DFT results

ReB2 in R-3m / r²SCAN / unit-cell volume (hexagonal axes): 245.4 Å³ / number of atoms in the cell: 27
NiO in R-3m / PET-OMat-S (machine-learned potential) / volume of the unit cell (hexagonal axes): 56.57 Å³ / number of formula units Z: 3
Co2PdNi4 in R3m / EAM (force field) / cell volume (hexagonal axes): 245.2 Å³ / number of atoms in the cell: 21 / volume per atom: 11.67 Å³
PdTi₃Ge₂Si₂ in Pm / SevenNet-0 (machine-learned potential) (remark: doubtful: it relaxed to a cell whose proportions differ from the given one's by over 8%) / unit-cell volume (8 atoms): 131.6 Å³
SrLa₂Ga₆ in P6/mmm / r²SCAN / cell volume: 219.4 Å³ / number of formula units Z: 1
Be₃ZnO₄ in Amm2 / SevenNet-0 (machine-learned potential) / volume of the unit cell (16 atoms): 137.8 Å³ / volume per atom: 8.610 Å³
Gd2S3-type Sc₂O₃ / PBE / unit cell volume (20 atoms): 211.8 Å³ / volume per atom: 10.59 Å³
AgZnInTe₂Se in P1 / PET-OMAD-S (machine-learned potential) / unit cell volume: 351.8 Å³ / number of atoms in the cell: 12
BiTiO₃ in R3m / PBEsol / cell volume (hexagonal axes): 181.4 Å³ / number of atoms in the cell: 15 / volume per atom: 12.10 Å³
CaPdIn₆ in P4/mmm / PET-OMAD-S (machine-learned potential) / unit cell volume (8 atoms): 198.8 Å³ / volume per atom: 24.85 Å³
B₂O₃ in C2 / PBE / cell volume V: 1141 Å³ / number of atoms in the cell: 40
Ti₇AlN₂ in Fm-3m / SevenNet-0 (machine-learned potential) / unit cell volume (40 atoms): 578.7 Å³